Computed values

Calculations on the lanthanum tin selenide La4SnSe3 [No. 139] (uniaxial [100] strain of +1.6%) with LDA yield an electronic density of states near the Fermi level (within about 0.2 eV) of 0.410 states/eV per atom.

With HSE06, we obtain for C8H6Cl4CuN4 [No. 14] a largest absolute integrated magnetization in any Cu atomic sphere of 0.69 μ_B.

With r²SCAN, we obtain for intermetallic Mn3Ir [No. 59] a PDOS(E_F) of manganese 3d orbitals per eV per atom of Mn of 0.39 and a PDOS(E_F) of iridium 5d orbitals per eV per atom of Ir of 0.35.

Calculations on intermetallic Sr2PdAu2 [No. 12] with r²SCAN yield an Im ε_inter at ħω = 0.5 eV of 48, an Im ε_inter at ħω = 0.75 eV of 32, an Im ε_inter at ħω = 1 eV of 17, an Im ε_inter at ħω = 1.25 eV of 11, an Im ε_inter at ħω = 1.5 eV of 12 and an Im ε_inter at ħω = 2 eV of 9.9.

Calculations on the francium gallium sulfide FrGaS2 [No. 15] with r2SCAN+rVV10 yield an energy above the ground-state hull of 0.0 meV atom⁻¹, a mass per unit volume of 4.73 g/cm^3 and a DFT+SOC formation energy of -1.230 eV/atom.

With r²SCAN, we obtain for Ag2Mo3O9(SeO3) [P21/c] a mean atomic volume of 14.0 Å^3/atom.

With r2SCAN+rVV10 with HSE06 band edges, we obtain for F-43m GaP(110) on P-3m1 CaMg2As2(0001) a barrier height for holes going from GaP to CaMg2As2 of -0.181 eV and a barrier height for electrons going from CaMg2As2 to GaP of 0.189 eV.

With r2SCAN with spin–orbit coupling, we obtain for holes in La2ScInO6 [P21/c] a Seebeck coefficient (1e+18 cm⁻³ doping, 600 K) of 687 μV K⁻¹, a Seebeck coefficient (1e+19 cm⁻³ doping, 600 K) of 490 μV K⁻¹, a Seebeck coefficient (1e+20 cm⁻³ doping, 600 K) of 300 μV K⁻¹ and a Seebeck coefficient (1e+21 cm⁻³ doping, 600 K) of 150 μV K⁻¹.